DFT results

| Compound | Symmetry | Case | experimental value | Method | Remark | Result |
|---|---|---|---|---|---|---|
| NaTiP2O7 | P21/c | - | - | r2SCAN+U | - | ΔEf -2.7 eV per atom |
| Nb2Ta3 | I4/mmm | - | - | PBEsol | - | cell volume per atom 18 Å3/atom |
| Sr2NiCmO6 | Fm-3m | - | - | r2SCAN+U | - | EFG Vzz (Sr) 0.00 ×10²¹ V/m²; EFG Vzz (Ni) 0.00 ×10²¹ V/m²; electric field gradient Vzz at Cm 0.00 ×10²¹ V/m²; EFG Vzz (O) 9.66 ×10²¹ V/m²; (Vxx − Vyy)/Vzz at the O site 0.00; O quadrupolar coupling constant CQ (absolute value) 5.98 MHz |
| P42/mnm TiO2(100) on Pnma BaI2(001), fit 2 | - | - | - | r2SCAN+rVV10 | - | work of separation W_sep 0.427 J/m^2; minimum interfacial distance 2.68 angstrom; interfacial dipole 0.438 eV |
| Rh3NiFe4 | I4/mmm | - | - | r2SCAN with spin–orbit coupling | - | mL(Ni) with spins along the c direction 0.060 Bohr magnetons; Ni orbital magnetic moment (spin quantization axis along a) 0.047 Bohr magnetons |
| Sc4FeCu3 | P4/mmm | - | - | r2SCAN | - | avg. Bader vol. (Sc) 11.6 Å3; avg. Bader vol. (Fe) 22.1 Å3; avg. Bader vol. (Cu) 22.1 Å3 |
| P43212 SiO2(001) on C2/m Ga4GeO8(20-1) | - | - | - | r2SCAN+rVV10 | - | minimum interfacial distance 1.58 angstrom |
| scandium monosilicide | Pnma | - | ScSi (Cmcm): density = 3.363 g/cm³ (X-ray) | r2SCAN | - | density ρ 3.36 g/cm³; decomposition energy ΔEd (compound minus competing phases) 6 meV per atom; cohesive energy 5.21 eV per atom; electronic DOS g(EF) 0.45 per eV per atom |
| Cd2La | P6/mmm | - | - | PBEsol | - | magnetic moment per atom 0.0 μB/atom |
| TaCaNaS4 | P21/m | - | - | HSE06 | - | calculated E_gap 3.1 eV |
| HfTiFeCo | F-43m | - | - | r2SCAN | - | per-atom electron population of the occupied Hf(5d) states 3.3; normalized first moment of the occupied Hf 5d projected density of states about EF -2.51 eV; per-atom electron population of the occupied Ti(3d) states 2.9; normalized first moment of the occupied Ti 3d projected density of states about EF -2.06 eV; per-atom electron population of the occupied Fe(3d) states 6.9; normalized first moment of the occupied Fe 3d projected density of states about EF -1.74 eV |
| CsCl-type thallous iodide | Pm-3m | n-type carriers | - | HSE06 with spin–orbit coupling | - | Seebeck coefficient (1e+18 cm⁻³ doping, 600 K) -413 μV K⁻¹; Seebeck coefficient (1e+19 cm⁻³ doping, 600 K) -222 μV K⁻¹; Seebeck coefficient (1e+20 cm⁻³ doping, 600 K) -77 μV K⁻¹ |
| LiCaAlF6 | P-31c | - | Young's modulus = 96 GPa | r2SCAN | - | shear modulus (isotropic average) 39.0 GPa; polycrystalline Young's modulus E 99.7 GPa; isotropic transverse contraction ratio 0.278; C11 124 GPa; C12 45.9 GPa; C13 54.8 GPa |
| Ba4Hf3S10 | I4/mmm | holes | - | r2SCAN with spin–orbit coupling | The undoped crystal's own electrons and holes change the coefficient by 10 μV/K or more up to 10¹⁹ per cm³ at 900 K, and the second set's often at heavier doping and lower temperature too. Those values hang on the gap, and on giving electrons and holes the same relaxation time. r2SCAN usually makes a gap too narrow. HSE06 gives these bands a gap of 1.43 eV | Seebeck coefficient (1e+18 cm⁻³ doping, 300 K) 648 μV K⁻¹; Seebeck coefficient (1e+19 cm⁻³ doping, 300 K) 452 μV K⁻¹; Seebeck coefficient (1e+20 cm⁻³ doping, 300 K) 268 μV K⁻¹; Seebeck coefficient (1e+21 cm⁻³ doping, 300 K) 104 μV K⁻¹ |
| SnCdAg2Te4 | I-42m | n-type carriers | - | HSE06 with spin–orbit coupling | - | maximum S²σ/τ at 300 K 3.5 ×10¹⁰ W/(m K² s); maximum S²σ/τ at 600 K 11 ×10¹⁰ W/(m K² s); maximum S²σ/τ at 900 K 20 ×10¹⁰ W/(m K² s) |
| Tl2Hg3S2 | Cmmm | - | - | r2SCAN+rVV10 | - | EFG Vzz (S) 13.2 ×10²¹ V/m²; (Vxx − Vyy)/Vzz at the S site 0.08; S quadrupolar coupling constant CQ (absolute value) 22.1 MHz; highest S NQR frequency 11.1 MHz |
| Mg2TiIr5Si2 | P4/mbm | - | - | r2SCAN | - | density of states at the Fermi level with spin-orbit coupling 0.25 per eV per atom; binding energy per atom relative to free atoms (SOC included) 5.59 eV per atom |
| CoFe3 | Cmcm | - | - | r2SCAN | - | shear modulus μ 103 GPa; modulus of elasticity 264 GPa; ν 0.28; density ρ 8.21 g/cm³; inverse volume compressibility 200 GPa; universal anisotropy index A^U 0.44 |
| PdPtCa2 | P4/mmm | - | - | PBEsol | - | ρ0λ averaged over transport directions 18.82 10⁻¹⁶ Ω m²; basal-plane ρλ 27.53 10⁻¹⁶ Ω m²; c-axis resistivity–mean free path product 11.53 10⁻¹⁶ Ω m²; Hill-averaged Poisson ratio 0.334; polycrystalline longitudinal sound velocity 3.732 km/s; vt (polycrystal) 1.864 km/s |
| Zn3HgS4 | Pmn21 | holes | - | r2SCAN with spin–orbit coupling | - | Seebeck coefficient (1e+18 cm⁻³ doping, 600 K) 653 μV K⁻¹; Seebeck coefficient (1e+19 cm⁻³ doping, 600 K) 456 μV K⁻¹; Seebeck coefficient (1e+20 cm⁻³ doping, 600 K) 267 μV K⁻¹; Seebeck coefficient (1e+21 cm⁻³ doping, 600 K) 114 μV K⁻¹ |
| Ca2Rh4CuSb3 | P-4m2 | - | - | r2SCAN | metallic, and in good metals electrons carry most of the heat | bulk/shear modulus ratio 3.85; longitudinal sound velocity 4.47 km/s; shear wave velocity 1.96 km/s; average sound velocity 2.21 km/s; Debye temperature 243 K; minimal lattice thermal conductivity (k_min) 0.63 W/(m K) |
| Al4P6S18 | C2 | V_S center, 4c site (0.08, 0.02, 0.76), most favorable growth conditions for this defect | - | r2SCAN+rVV10 with HSE06 band edges | further charges may be stable | formation energy ΔEf with the Fermi level at the center of the bandgap 0.56 eV |
| AuCuMgLa | F-43m | - | - | r2SCAN | - | avg. Bader vol. (La) 21.5 Å3; avg. Bader vol. (Mg) 8.0 Å3; avg. Bader vol. (Cu) 24.7 Å3; avg. Bader vol. (Au) 33.0 Å3 |
| Ba2Zn6GaAl | C2/m | - | - | r2SCAN | - | bare plasma frequency ωpl 3.61 eV; root mean square (RMS) electron velocity on the Fermi surface 4.99 ×10⁵ m/s; ρ·λ 20.4 ×10⁻¹⁶ Ω m²; lowest Drude plasma frequency 2.48 eV; maximum plasma frequency 4.18 eV; electrical resistivity times electron mean free path (ρ·λ) for transport along the best axis 15.7 ×10⁻¹⁶ Ω m² |
| CdCuAgSiSe4 | I-4 | Al_Si center, optimal growth conditions for forming the defect | - | r2SCAN with HSE06 band edges | - | formation energy ΔEf with the Fermi level at the center of the bandgap 0.37 eV |
| SnRhTa | F-43m | (001) biaxial strain, ε = +1.5% | - | PET-MAD-S 1.6 (machine-learned potential) | - | cell volume per atom 20 Å3/atom |
| CuEr3SiS7 | P63 | - | - | r2SCAN | - | avg. Bader charge (Er) 1.99 e; avg. Bader charge (Cu) 0.37 e; avg. Bader charge (Si) 2.71 e; avg. Bader charge (S) -1.29 e |
| Y on HfSiO4 | - | - | - | r2SCAN with HSE06 band edges | a learned potential made the glass; doubtful | hole Schottky barrier 5.107 eV |
| magnesium thioindate | R-3m | - | - | rev-vdW-DF2 | - | bulk elastic modulus 36 GPa |
| Pd4BaO8 | R-3m | - | - | HSE06 | doubtful: a missing or small moment may come from starting with too little spin, or none | calculated E_gap 0.0 eV |
| SrTiB2O6 | R-3 | temp. 300 K | - | r2SCAN | - | cubic anharmonic force as a percentage of the harmonic force at classical thermal displacements 14; percentage share of four-phonon interactions in the scattering of heat-conducting phonons 8; off-diagonal contribution to lattice thermal conductivity in percent 7 |
| Zn3Co2Si | Fd-3m | - | - | r2SCAN | metallic, and in good metals electrons carry most of the heat | bulk/shear modulus ratio 1.81; longitudinal sound velocity 5.89 km/s; shear wave velocity 3.32 km/s; average sound velocity 3.70 km/s; Debye temperature 478 K; minimal lattice thermal conductivity (k_min) 1.3 W/(m K) |